Computed values

Within PET-OMat-S (machine-learned potential), TaSi2 (space group Fddd) is found to have a unit cell volume (24 atoms) of 353.3 Å³.